Calculated properties

formula, space group, case, theory, remark, result
Pd6Au5Al, "Cmmm, orthorhombic", -, DFT-r2SCAN, -, density of states at the Fermi level with spin-orbit coupling 0.30 per eV per atom
RhSb3, "Im-3, cubic", holes, HSE06 with spin–orbit coupling, -, maximum power factor divided by relaxation time at 300 K with a Seebeck coefficient magnitude of at least 100 μV/K 0.60 ×10¹⁰ W/(m K² s); maximum power factor divided by relaxation time at 600 K with a Seebeck coefficient magnitude of at least 100 μV/K 2.1 ×10¹⁰ W/(m K² s); maximum power factor divided by relaxation time at 900 K with a Seebeck coefficient magnitude of at least 100 μV/K 4.2 ×10¹⁰ W/(m K² s)
K3Ag2CrF9, "P-3m1, trigonal", -, r2SCAN+U, -, density of states at the Fermi energy 0.19 per eV per atom
HfAu2, "I4/mmm, tetragonal", pressurized to 3 GPa, DFT-PBEsol, -, DOS near EF (about ±0.2 eV) 0.471 states/eV per atom; mean magnitude of the group velocity on the Fermi surface 2.992 10⁵ m/s
Pd(111) on HfO2(001) (tetragonal zirconia structure), -, -, r2SCAN+rVV10, this method failed a lab check: a work of adhesion's change between two substrates, "W_sep 1.14 J m⁻²; min(W_sep, 2γ_metal) 1.14 J m⁻²; contact angle (CA) 113 degrees"
Sn (101)/1L-phosphorene contact, -, -, r2SCAN+rVV10, -, work of separation without relaxation 0.444 J m⁻²; equilibrium interlayer distance deq 3.10 Å; contact work function 4.178 eV; ΔE_vac on adding the sheet 0.281 eV
Fm-3m TiC (100)/Fm-3m BaTe (100), -, -, r2SCAN+rVV10, this method failed a lab check: work of separation, W_sep 0.57 J m⁻²
CuClI, P21/m, -, r2SCAN-L, doubtful: it includes the strain energy of another functional's geometry, formation energy from the elements -0.42 eV per atom
Co2NiPdN, "P4/mmm, tetragonal", -, DFT-r2SCAN, -, L* 77; CIELAB a* 1; CIELAB b* 8; chroma C* 8
Na3Zn, "Fm-3m, cubic", -, PET-OMAD-S (machine-learned potential), -, B0 13 GPa
AgCu2ZrCl8, P-1, -, r2SCAN+rVV10, -, effective mass of holes at 5° to the a-axis 6.9 m0; hole effective mass at 15 degrees from the direction perpendicular to the ab plane 15 m0; hole effective mass at 25° from the b axis 21 m0
Sr4P2Se, "Fd-3m, cubic", -, r2SCAN+rVV10, -, energy separation between the two highest valence bands 0.00 eV
SrGeF6, "Fm-3m, cubic", negative charge carriers (e⁻), HSE06 with spin–orbit coupling, -, Seebeck coefficient at 300 K and a carrier concentration of 1e+18 cm⁻³ -430 uV/K; Seebeck coefficient at 300 K and a carrier concentration of 1e+19 cm⁻³ -238 uV/K; Seebeck coefficient at 300 K and a carrier concentration of 1e+20 cm⁻³ -83 uV/K
Sr2MgCu2, "P4/mbm, tetragonal", -, DFT-r2SCAN, -, interband imaginary permittivity ε″ at 3 eV 5.4; interband imaginary permittivity ε″ at 5 eV 2.0
Na3Pt7B2, R-3m, -, DFT-r2SCAN, -, phonon-limited resistivity at 300 K along the most conductive direction (r2SCAN) 16.72 μΩ·cm
SrBiRuO6, "P-31c, trigonal", -, DFT-r2SCAN, -, elastic tensor component C11 198 GPa; elastic tensor component C12 105 GPa; elastic tensor component C13 56.5 GPa; elastic tensor component C33 90.2 GPa; elastic tensor component C44 40.3 GPa; elastic tensor component C15 13.6 GPa
Sc2ZrAl5, "I4/mmm, tetragonal", -, DFT-r2SCAN, -, Curie temperature TC 84 K; magnetic transition temperature (MFA) 133 K; TCW 133 K; magnon bandwidth W 465 meV
Ti6Nb3NiPd2, "Cmmm, orthorhombic", strained +3.38% in shear between [100] and [001], DFT-PBEsol, -, lowest zone-center optical phonon frequency (negative if imaginary) 81.56 cm-1
Pt3SSe2Te3, "Cm, monoclinic", "two-dimensional crystal, 2-layer", rev-vdW-DF2, -, calculated electronic band gap 0.00 eV
Cs2TiP4O13, P-1, -, DFT-r2SCAN, -, main component Vzz of the EFG tensor at Ti -2.51 ×10²¹ V/m²; asymmetry parameter of the electric field gradient at Ti 0.77; magnitude of the Ti quadrupole coupling constant 15.0 MHz; highest Ti NQR frequency 3.00 MHz
Sc3Ag2, "I4/mmm, tetragonal", -, DFT-r2SCAN, -, mean Bader atomic volume of scandium 14.8 Å3; mean Bader atomic volume of silver 29.1 Å3
Au8GaGe2, "P2/m, monoclinic", -, DFT-r2SCAN, -, n(Ge 4s) per atom summed over filled states 1.7; Ge 4s-band center vs. EF (occupied states) -8.50 eV; n(Ge 4p) per atom summed over filled states 2.8; Ge 4p-band center vs. EF (occupied states) -4.06 eV
La4Ga2Si5, "P2/m, monoclinic", -, DFT-r2SCAN, -, mean Bader atomic volume of lanthanum 23.4 Å3; mean Bader atomic volume of gallium 21.2 Å3; mean Bader atomic volume of silicon 24.5 Å3
Rh2Ga9, "Pc, monoclinic", -, DFT-r2SCAN, -, L* 83; CIELAB a* 0.00; CIELAB b* -1; chroma C* 1